- Pt2PdK2Se4 (#69): r2SCAN+rVV10 unit cell volume (36 atoms) 918.7 Å³, volume per atom 25.52 Å³
- SiO2 (#33): MACE-MPA-0 (machine-learned potential) unit cell volume (12 atoms) 188.1 Å³